Calculated properties

SOGGA predicts that Cd2Hg3S5 in R3m (+2.4% uniaxial strain along [1-100]) has a volume per atom of 25 Å^3/atom.
DFT (PBEsol) gives gallium antimonide a volume per atom of 29 Å^3/atom.